First-principles data

Within PBEsol+DMFT, CoCuAl2 (Imm2) is found to have a Sommerfeld constant of 4.432 mJ/(mol K²). Within PBEsol+DMFT, YTi2N3 (P-3m1) is found to have a Sommerfeld constant of 6.312 mJ/(mol K²). V2W (Fmmm) was studied in PBEsol+DMFT, where its Sommerfeld constant equals 10.539 mJ/(mol K²). Within PBEsol+DMFT, a (1 1 0)-oriented surface of V2In (I4/mmm) (film 4.5 angstroms in thickness) is found to have a Sommerfeld constant of 11.706 mJ/(mol K²). Co3AsO8 (R-3m) (at 5 GPa) was studied in PBEsol+DMFT, where its Sommerfeld constant equals 111.67 mJ/(mol K²). MnRu2Co (I4/mmm) was studied in PBEsol+DMFT (remark: not the ground state), where its Sommerfeld constant equals 25.180 mJ/(mol K²). Within PBEsol+DMFT, Ni3N (P6322) is found to have a Sommerfeld constant of 7.960 mJ/(mol K²). Within PBEsol+DMFT, V2Co4PtGeSi4 (I4mm) (P = 2.5 GPa) is found to have a Sommerfeld constant of 49.81 mJ/(mol K²). WNb2Si2 (P4/mbm) was studied in PBEsol+DMFT, where its Sommerfeld constant equals 7.265 mJ/(mol K²). Within PBEsol+DMFT, ScRu2As2 (Fmmm) is found to have a Sommerfeld constant of 5.855 mJ/(mol K²). Within PBEsol+DMFT, NiB4 (R-3m) (-1% (0001) biaxial strain) is found to have a Sommerfeld constant of 1.855 mJ/(mol K²). HfTiVSi6 (Cm) was studied in PBEsol+DMFT, where its Sommerfeld constant equals 10.071 mJ/(mol K²). Within PBEsol+DMFT, Hf3TiRu2 (Amm2) is found to have a Sommerfeld constant of 13.992 mJ/(mol K²). Within PBEsol+DMFT, the (110) surface of CoPt4Ni (P4/mmm) (3.8 Å film) is found to have a Sommerfeld constant of 96.78 mJ/(mol K²). Within PBEsol+DMFT, a (1 1 0)-oriented surface of TaWCr2 (Fm-3m) (film 6.4 angstroms in thickness) is found to have a Sommerfeld constant of 21.400 mJ/(mol K²). Within PBEsol+DMFT, Mo4Au3O12 (Im-3) (+2% biaxial strain in the (001) plane) is found to have a Sommerfeld constant of 19.46 mJ/(mol K²). Within PBEsol+DMFT, NbC (P-6m2) (-1.6% uniaxial strain along [0001]) is found to have a Sommerfeld constant of 4.404 mJ/(mol K²). As measured, unstrained NbC (Fm-3m) has a Sommerfeld coefficient of 2.6 mJ/(mol K²) (low-temperature specific heat). Within PBEsol+DMFT, a (1 1 0)-oriented surface of NbCo2Ga (Fm-3m) (film 8.3 angstroms in thickness) is found to have a Sommerfeld constant of 16.048 mJ/(mol K²). Lu2Pd2PBiO2 (P4mm) was studied in PBEsol+DMFT, where its Sommerfeld constant equals 13.048 mJ/(mol K²). Co3Si (P63/mmc) was studied in PBEsol+DMFT, where its Sommerfeld constant equals 18.960 mJ/(mol K²). Within PBEsol+DMFT, cubic perovskite SrNbO3 (Pm-3m) is found to have a Sommerfeld constant of 4.150 mJ/(mol K²). Rh2Pt (Immm) was studied in PBEsol+DMFT, where its Sommerfeld constant equals 12.750 mJ/(mol K²). Ta6OsRu (P4/mmm) was studied in PBEsol+DMFT, where its Sommerfeld constant equals 8.592 mJ/(mol K²). Within PBEsol+DMFT, CrGa12 (Im-3) is found to have a Sommerfeld constant of 7.57 mJ/(mol K²). Within PBEsol+DMFT, Ti2CuAl3 (P63/mmc) is found to have a Sommerfeld constant of 16.872 mJ/(mol K²). Ni4Mg3In5 (P-43m) was studied in PBEsol+DMFT, where its Sommerfeld constant equals 22.02 mJ/(mol K²). W3Ta2MoAl2 (Pm) was studied in PBEsol+DMFT, where its Sommerfeld constant equals 8.760 mJ/(mol K²). Ti2BTe (R-3m) was studied in PBEsol+DMFT, where its Sommerfeld constant equals 6.664 mJ/(mol K²). Within PBEsol+DMFT, BaSrCuO2Se (I4/mmm) ((001) in-plane biaxial strain of +1.5%, no out-of-plane cell relaxation) is found to have a Sommerfeld constant of 5.022 mJ/(mol K²). Nb5CN4 (P-6m2) was studied in PBEsol+DMFT, where its Sommerfeld constant equals 8.02 mJ/(mol K²). TiMoCo3Pt3 (P-4m2) (-1.5% biaxial strain in the (001) plane) was studied in PBEsol+DMFT, where its Sommerfeld constant equals 49.712 mJ/(mol K²). MgTi2Ta (Cmmm) (in the unit cell of MgSc2Ta) was studied in PBEsol+DMFT, where its Sommerfeld constant equals 13.240 mJ/(mol K²).